Calculated properties

Q: What does DFT (PBEsol) give for La2Cu3CdSn4 [P-4m2]?
A: The volume of the unit cell (10 atoms) is 219.3 Å³.

Task: estimate the MACE-MPA-0 (machine-learned potential) result for BaRhPd2Ga4 [R-3m].
Answer: conventional cell volume (hexagonal axes, 24 atoms) 477.4 Å³

Task: estimate the HSEsol result for monoclinic O6P2Pb [C2/m].
Answer: volume of the unit cell 263.2 Å³ and number of formula units Z 2

Q: What does PET-MAD-S 1.6 (machine-learned potential) give for rhombohedral FHg2P [R3m]?
A: The unit cell volume (hexagonal axes, 12 atoms) is 280.8 Å³.

Q: What does DFT (PBE) give for monoclinic O9Pb3SnTi2 [Pm]?
A: The unit cell volume (15 atoms) is 219.3 Å³ and the volume per atom is 14.62 Å³.

Task: estimate the r²SCANh result for trigonal Al3GaP6Sc2 [P31m].
Answer: volume of the conventional unit cell (12 atoms) 267.3 Å³

Task: estimate the DFT (PBEsol) result for rhombohedral magnesium zirconate (MgZrO3) [R-3c].
Answer: cell volume (hexagonal axes) 358.8 Å³ and number of formula units Z 6

Q: What does r²SCAN+rVV10 give for wurtzite-stannite copper cadmium germanium selenide?
A: The conventional cell volume (Z = 2) is 364.1 Å³.

Q: What does DFT-LDA give for In3Sb [Pm-3m]?
A: The unit cell volume (4 atoms) is 100.6 Å³.

Q: What does SevenNet-0 (machine-learned potential) give for orthorhombic cobalt monosilicide (CoSi) [Pmmn]?
A: The volume of the unit cell (Z = 2) is 46.86 Å³.

Task: estimate the PET-OMAD-S (machine-learned potential) result for cubic SiTa [P213].
Answer: unit cell volume 124.6 Å³ and number of formula units Z 4

Task: estimate the r²SCAN+U result for Y2Co(SO4)2(TeO3)2 [P-1].
Answer: cell volume (21 atoms) 302.8 Å³

Q: What does MACE-MPA-0+D3(BJ) (machine-learned potential) give for rhombohedral Al3GaO6 [R32]?
A: The volume of the unit cell (hexagonal axes, 60 atoms) is 532.7 Å³.

Task: estimate the DFT-LDA result for trigonal Pt3SbZn2 [P-3m1].
Answer: conventional cell volume (6 atoms) 94.52 Å³ and volume per atom 15.75 Å³

Q: What does DFT (PBEsol) give for CdAl4Sb4O [R3m]?
A: The conventional cell volume (hexagonal axes) is 800.1 Å³, the number of formula units Z is 3 and the volume per atom is 26.67 Å³.

Task: estimate the r2SCAN meta-GGA result for orthorhombic Al3Ca7N2 [Cmmm].
Answer: unit cell volume 572.2 Å³ and number of formula units Z 2